Simulation summary

r2SCAN+rVV10 run on Rb2LiYAt6 (Fm-3m) finished: minimum lithium–astatine bond distance d_min = 2.99 Å, minimum yttrium–astatine bond distance d_min = 3.08 Å, minimum rubidium–astatine bond distance d_min = 4.29 Å
LDA run on Ni3Se4O2 (R3) (remark: doubtful: the cell and its end members may not have kept one structure) finished: E_mix (ref. NiO2 and NiSe2, both P-3m1) = 219.0 meV/atom